## La2TeSeH2 (No. 187)
hybrid DFT (HSE06) results
cell volume (Z = 1): 127.2 Å³

## GaTiO (No. 129)
rVV10 results
conventional cell volume: 87.01 Å³
number of atoms in the cell: 6